Computed values

BiSi$_2$NbO$_8$ [I$\bar{4}$m2] by GGA-PBEsol → unit cell volume (Z = 2) 277.8 Å³, volume per atom 11.58 Å³